Calculated properties

Task: estimate the r²SCAN result for the GaSb(001)/Nb3Pt interface.
Answer: interface energy 0.78 J/m²

Q: What does r²SCAN give for WSi2 on Si(111), with segregated Ga?
A: The interface energy is 1.61 J/m².

Task: estimate the r²SCAN result for the ZnO(10-10)/Zr3Au interface.
Answer: interface energy -3.91 J/m²

Task: estimate the r²SCAN result for the SiGe(001)/LaSi2 interface.
Answer: interface energy 0.76 J/m²